Calculated properties

Rb<sub>3</sub>GeSe<sub>3</sub> [#12] was studied in HSE06 hybrid DFT, where its computed smallest valence-to-conduction band separation at the same k-point equals 2.80 eV.